First-principles data

## BaSrCu2Ge6 (space group Amm2, orthorhombic)
HSE06 hybrid DFT results
unit cell volume (20 atoms): 414.4 Å³

## Mg6LaSc (space group P4/mmm, tetragonal)
r²SCAN-L results
unit cell volume: 191.6 Å³
number of atoms in the cell: 8

## LuTi2Ge (space group Cmcm, orthorhombic)
r2SCAN meta-GGA results
unit cell volume: 308.3 Å³
number of atoms in the cell: 16

## Ba6EuF12Cl2 (space group P-6, hexagonal)
PBE+U results
unit cell volume (21 atoms): 411.0 Å³

## CaPtSiH (space group P4/nmm, tetragonal)
r2SCAN meta-GGA results
unit cell volume (Z = 2): 129.0 Å³
volume per atom: 16.12 Å³

## AcCuGe (space group P63/mmc)
r2SCAN meta-GGA results
unit cell volume (6 atoms): 143.9 Å³

## CsSc6Te6Se3 (space group P-31m)
r²SCAN+rVV10 results
unit cell volume (16 atoms): 523.0 Å³

## Cs2VOF5 (space group I4mm, tetragonal)
DFT (PBEsol) results
unit cell volume (18 atoms): 356.9 Å³

## Sr3Sb2P (space group P-62m, hexagonal)
GAM results
unit cell volume: 429.2 Å³
number of atoms in the cell: 12

## CoNi2In4 (space group R-3m)
r2SCAN meta-GGA results
unit cell volume (hexagonal axes, Z = 3): 394.9 Å³
volume per atom: 18.80 Å³

## chalcopyrite AgInS2 (space group I-42d)
r²SCANh results
unit cell volume: 393.1 Å³
number of atoms in the cell: 16
volume per atom: 24.57 Å³

## CrRu4NbN6 (space group P-3m1, trigonal)
DFT (PBEsol) results
unit cell volume (Z = 1): 113.8 Å³

## Cs3Pb2CdBr9 (space group P-3m1)
r²SCAN+rVV10 results
unit cell volume (15 atoms): 569.7 Å³

## PtPdSi (space group I-4m2, tetragonal)
WC results
unit cell volume (Z = 2): 92.40 Å³

## vanadia (V2O5) (space group Fdd2, orthorhombic)
r2SCAN meta-GGA results
unit cell volume: 1030 Å³
number of formula units Z: 8

## BaPbS2 (space group Pm)
optB88-vdW results
unit cell volume: 126.0 Å³
number of formula units Z: 1

## Li4TlSbO6 (space group C2/m)
r²SCAN+rVV10 results
unit cell volume: 240.7 Å³
number of formula units Z: 2
volume per atom: 10.03 Å³

## NbRuB (space group Pmma)
r²SCAN+rVV10 results
unit cell volume (Z = 6): 217.4 Å³

## Lu5Os7Ge6 (space group Amm2, orthorhombic)
r2SCAN meta-GGA results
unit cell volume (Z = 2): 605.2 Å³
volume per atom: 16.81 Å³

## Ce5Si3 (space group P63/mcm)
r2SCAN meta-GGA results
unit cell volume: 437.6 Å³
number of formula units Z: 2

## ThSiS (space group I4/mmm)
r2SCAN meta-GGA results
unit cell volume: 263.3 Å³
number of atoms in the cell: 12

## Ag8Cu8Hg7CoGe8S32 (space group I-4, tetragonal)
r2SCAN meta-GGA results
unit cell volume: 2711 Å³
number of atoms in the cell: 128

## Fe5AlSi4 (space group P4/mmm, tetragonal)
r2SCAN meta-GGA results
unit cell volume: 103.7 Å³
number of formula units Z: 1

## LaO2 (space group P-1)
HSE06 hybrid DFT results
unit cell volume (Z = 3): 146.6 Å³
volume per atom: 16.28 Å³